- TaNbMo2C2N2 (space group P3m1): DFT-r2SCAN ρ 10.21 g/cm^3, E_compound − E_competing phases 80 meV atom⁻¹, E_coh 6.98 eV per atom, electronic DOS g(EF) 0.36 per eV per atom